Computed values

Ga$_3$RuTm (Pm$\bar{3}$m, no. 221) / r2SCAN / Fermi-level density of states: 0.30 per eV per atom
Sr4Cu (Pm-3m) / r2SCAN / ε′(633 nm): -8.4 / ε$_2$ at 633 nm: 6.8
Sr2ScAlO5 (Ima2) / r2SCAN / vibrational contribution to the free energy at 50 K: 63 meV atom⁻¹ / vibrational contribution to the free energy at 100 K: 61 meV atom⁻¹ / vibrational contribution to the free energy at 200 K: 51 meV atom⁻¹ / vibrational contribution to the free energy at 298 K: 33 meV atom⁻¹ / vibrational contribution to the free energy at 600 K: -59 meV atom⁻¹ / vibrational contribution to the free energy at 1000 K: -237 meV atom⁻¹
CuRhNi$_2$ (Pmmm, no. 47) / r2SCAN / magnetic moment at the Ni site: 0.79 μ_B / magnetic moment at the Rh site: 0.83 μ_B / magnetic moment at the Cu site: 0.06 μ_B